Simulation summary

MgZn5O6 (R3)
functional: GGA-PBEsol
cell volume (hexagonal axes, Z = 3): 426.8 Å³

orthorhombic V5PtC2 (Immm)
functional: r²SCAN
cell volume (Z = 2): 182.8 Å³
volume per atom: 11.42 Å³

rhombohedral ordered In0.75Al0.25P0.25Sb0.75 (R3m)
functional: r²SCAN
cell volume (hexagonal axes): 749.7 Å³
number of atoms in the cell: 24
volume per atom: 31.24 Å³

cubic NpMn2 (Fd-3m)
functional: MACE-MPA-0 (machine-learned potential)
cell volume (24 atoms): 379.2 Å³

Rb2LiMnH6 (P-3m1)
functional: HSE06
cell volume: 148.8 Å³
number of formula units Z: 1

Mn2SSe (P4mm)
functional: rev-vdW-DF2
cell volume: 69.53 Å³
number of formula units Z: 1
volume per atom: 17.38 Å³

monoclinic Al2InGa3As2Sb4 (C2)
functional: HSE12s
cell volume (Z = 2): 535.7 Å³
volume per atom: 22.32 Å³

AgAlO2 (P63/mmc)
functional: SevenNet-l3i5 (machine-learned potential)
cell volume (8 atoms): 91.25 Å³
volume per atom: 11.41 Å³

orthorhombic Zr2HfSiO8 (Cmm2)
functional: MACE-MPA-0 (machine-learned potential)
cell volume (24 atoms): 281.0 Å³

tetragonal MgZr2Ti (P4/mmm)
functional: PET-MAD-S 1.6 (machine-learned potential)
cell volume: 86.71 Å³
number of formula units Z: 1

trigonal CuMnSeI (P3m1)
functional: r²SCAN+rVV10
cell volume: 101.8 Å³
number of atoms in the cell: 4
volume per atom: 25.44 Å³

hexagonal CaHgSnSe3 (P-6)
functional: GGA-PBEsol
remark: doubtful: it relaxed to a cell whose proportions differ from the given one's by over 8%
cell volume (Z = 1): 164.1 Å³
volume per atom: 27.36 Å³